First-principles data

Ba2Ca2GeSbF in I4mm / DFT (r2SCAN) / net magnetic moment 0.00 μB/formula unit
V4Fe5Ge in P4/mmm / DFT (PBEsol) (remark: another spin order may be lower) / total magnetic moment 3.08 μB per formula unit
ScTi2Mn in Pmmn / DFT (r2SCAN) / net magnetic moment per formula unit 0.19 μB
Bi8ScIr7O32 in P1 / r2SCANh (remark: the magnetic order is undecided) / total spin moment 2.25 μB per formula unit
Ba3FeSb2O6 in P-3m1 / DFT (PBEsol) (remark: another spin order may be lower) / magnetic moment per formula unit 4.23 μB
orthorhombic perovskite CaZrS3 / DFT (r2SCAN) / magnetic moment 0.00 μB per formula unit
Ti2MoTe2S4 in R-3m / DFT (r2SCAN) / net moment 0.00 μB per formula unit
TiCoPdIn in P4/nmm / DFT (r2SCAN) (remark: another spin order may be lower) / magnetic moment per formula unit 0.82 μB
Y2ZrCo2 in Immm / DFT (r2SCAN) / magnetic moment 0.00 μB/formula unit
Ti2V2O9 in I4/m / DFT (r2SCAN) / magnetic moment 0.00 μB/formula unit
TaO2 in P21/c / DFT (r2SCAN) / net moment per formula unit 0.00 μB
Dy2FeSi2 in C2/m / DFT (r2SCAN) (remark: 4f moments left out) / magnetic moment per formula unit 0.00 μB
Sc3Ge in Pm-3m / DFT (r2SCAN) / magnetic moment per formula unit 2.63 μB
NbInSn in P-1 / DFT (r2SCAN) / total magnetic moment 0.00 μB/formula unit
Cu2PF in P6/mmm / r2SCAN+rVV10 / total magnetic moment 0.00 μB per formula unit
Sr4LaO(BO3)3 in Cm / DFT (r2SCAN) / total magnetic moment 0.00 μB per formula unit